Calculated properties

Q: What does r2SCAN, against HSE06's band edges give for a K-on-Ba substitution (KBa) in orthorhombic Ba₄Pb₂Ga₃Ta₃O₁₈ in Imm2?
A: The dopant acceptor ionization energy EA − EV is 0.57 eV and the min(ET − EV, EC − ET) for the deepest defect level is 0.57 eV.